Calculated properties

[r²SCAN] eta2-CuAl in #12, (010) face (remark: on (010), N next to Al and Cu, H to Al): r²SCAN co-adsorption energy of adjacent NH3 fragments = -0.73 eV
[r²SCAN] Sc2Co12P7 in #174, (12-31) face (remark: on the CoP2 side of (12−31), next to Co and Sc): r²SCAN co-adsorption energy of adjacent NH3 fragments = -1.49 eV